Computed values

revTPSS gives AlB₃As₄ (#215) a unit cell volume of 128.0 Å³, a number of formula units Z of 1 and a volume per atom of 15.99 Å³.
rigid-ion Morse (force field) predicts that ordered Zr₀.₇₅Ti₀.₂₅O₂ (#215) has a unit cell volume of 133.0 Å³ and a number of atoms in the cell of 12.
r2SCAN+rVV10 predicts that Sr2ZrCl8 (C2/c) has a unit cell volume of 1283 Å³, a number of formula units Z of 4 and a volume per atom of 29.15 Å³.
PBE predicts that Al₆CuNi₃Co₂ (#8) has a unit cell volume (24 atoms) of 291.3 Å³.